Computed values

Calculations on Ta2WMo2 (Fmmm) with PET-OMat-S (machine-learned potential) yield a conventional cell volume of 335.6 Å³ and a number of formula units Z of 4.

With r²SCAN, we obtain for tetragonal BiTl2Na (#131) a conventional cell volume (Z = 2) of 239.9 Å³.